First-principles data

Formula, Symmetry, Case, Method, Remark, Result
lanthanum magnesium platinum silicide (LaMgPt2Si2), P-3m1, -, DFT (r2SCAN), -, Fermi-level density of states 0.44 per eV per atom
ZrPd2Zn2, C2/m, -, DFT (r2SCAN), -, average volume per atom 16 Å³ per atom
W-Pd compound WPd2, Immm, (0 1 5) face, DFT (PBEsol), -, surface energy γ 2.7 J/m2
Ca3Zn2Ge3, Cmcm, -, DFT (r2SCAN), -, average atomic basin volume of calcium from Bader analysis 14.7 Å³; average atomic basin volume of zinc from Bader analysis 19.0 Å³; average atomic basin volume of germanium from Bader analysis 29.9 Å³
C6H3KN2O4, Cc, -, r²SCAN+rVV10, -, linear pressure coefficient of Eg -69.4 meV/GPa; computed hydrostatic deformation potential of the gap (dE_g/dlnV) 1.46 eV; computed dE_g^dir/d ln V 1.42 eV; bulk modulus 21.0 GPa
La2Cu2AlInGa4, Pmm2, -1.5% biaxial strain in the (100) plane, WC+SOC, -, density of electronic states g(E) within roughly 0.2 eV on either side of the Fermi level 0.290 states/eV per atom
lithium uranium tin sulfide (LiUSnS4), Imma, -, r²SCAN+rVV10, -, absolute value of the spin moment μS at the U site (SOC included) 1.54 μ_B; total spin magnetic moment with spin-orbit coupling 1.57 μB per formula unit
Fe-Cu-Al compound FeCuAl, P4/nmm, -, PBEsol+DMFT, -, largest local d moment surviving at long times in the paramagnet 1.291 μ_B; largest instantaneous d-shell moment m_inst 2.088 μ_B; m*/m_band 2.974
Ta-V-Ga compound TaV3Ga2, C2/m, -, DFT (r2SCAN), -, average volume per atom 15 Å³ per atom
non-crystalline Cu50Ti37Hf13, -, -, DFT (r2SCAN), a learned potential made the glass, mass density (ρ) 8.037 g cm⁻³; mean coordination number ⟨r⟩ 12.287; average distance between bonded atoms 2.768 Å; ΔE_form 0.004 eV/atom
Y-Zr-Al compound YZrAl2, Pmmm, -, DFT (r2SCAN), -, spectral reflectance R(λ) at 450 nm 50 %; spectral reflectance R(λ) at 550 nm 50 %; spectral reflectance R(λ) at 633 nm 53 %; spectral reflectance R(λ) at 650 nm 53 %
double perovskite Sr2GdSbO6, -, -, DFT (r2SCAN), -, total magnetic moment per atom 0.0 Bohr magnetons per atom
bismuth sulfide, C2/m, -, r²SCAN+rVV10, -, VB1–VB2 splitting 0.29 eV
potassium copper iron selenide (KCuFeSe2), I-4m2, -, DFT (r2SCAN), -, formation energy relative to the convex hull 54 meV/atom; E_coh per atom 3.58 eV/atom; calculated density 4.72 g cm⁻³
NaGaTeO5, C2/c, -, r²SCAN shifted to the HSE06 gap, -, n(0) 1.79; electronic dielectric constant 3.21; refractive index at 589 nm 1.82; Δn(λ → ∞) 0.015; birefringence at 589 nm 0.012; Abbe number Vd 36
calcium bismuth zirconium oxide (CaBi2ZrO6), P-6m2, -, hybrid DFT (HSE06), -, formation energy from the elements -2.0 eV/atom